Simulation summary

- ZrMnFeIr5 (space group P4/mmm): DFT-r2SCAN calculated band gap 0.00 eV